{"compound": "vanadomalayaite (VCaSiO5)", "method": "r2SCAN+U", "remark": "the magnetic order is undecided", "net moment [μB/atom]": 0.0}
{"compound": "Ca3Ag4I10", "space_group": "P-1", "method": "r2SCAN", "net moment [μB/atom]": 0.0}
{"compound": "TaCoTe2", "space_group": "P2_1/c", "method": "optB88-vdW", "net moment [μB/atom]": 0.0}
{"compound": "BeTi3P2", "space_group": "Pnma", "method": "r2SCAN", "net moment [μB/atom]": 0.0}
{"compound": "Ca5Se4S", "space_group": "Immm", "method": "r2SCAN", "net moment [μB/atom]": 0.0}
{"compound": "AlN", "method": "r2SCAN", "net moment [μB/atom]": 0.0}
{"compound": "NiBiKBr6", "space_group": "P312", "method": "r2SCAN+U+rVV10", "net moment [μB/atom]": 0.0}
{"compound": "MnCsBr3", "space_group": "P6_3/mmc", "system": "(0001)-plane biaxial strain: +2%, cell clamped out of plane", "method": "r2SCAN", "remark": "not the ground state", "net moment [μB/atom]": 1.0}
{"compound": "Ga2Sr3", "space_group": "I4/mmm", "method": "r2SCAN+rVV10", "net moment [μB/atom]": 0.0}
{"compound": "Ru2Ca2O7", "space_group": "Ima2", "method": "r2SCAN", "net moment [μB/atom]": 0.0}
{"compound": "TiCaO3", "space_group": "R-3", "method": "r2SCAN", "net moment [μB/atom]": 0.0}
{"compound": "Nb2FePb3O9", "space_group": "P-3m1", "system": "in the Ba3FeNb2O9 lattice", "method": "HSE06", "net moment [μB/atom]": 0.3}